{"compound": "Sr3InP3 (strontium indium phosphide)", "space_group": "Pnma", "method": "r2SCAN+rVV10", "volume of the unit cell (28 atoms) [Å³]": 766.4, "volume per atom [Å³]": 27.37}
{"compound": "MgZn3Cd6S2Te8", "space_group": "P1", "method": "DFT-PBEsol", "unit cell volume (20 atoms) [Å³]": 598.9}
{"compound": "Zn2SiO4-I", "method": "r2SCANh", "unit cell volume (hexagonal axes) [Å³]": 1555, "number of formula units Z": 18}
{"compound": "SnPt2S2Se4", "space_group": "Cm", "method": "HSE06+D3", "unit cell volume [Å³]": 398.9, "number of atoms in the cell": 18}